Computed values

HSE12 predicts that tetragonal La₂Ru₂GeSi (P4mm) has a unit cell volume (6 atoms) of 131.1 Å³.

PBE gives monoclinic Ag₆S₂HCl (C2) a unit cell volume of 404.7 Å³, a number of formula units Z of 2 and a volume per atom of 20.24 Å³.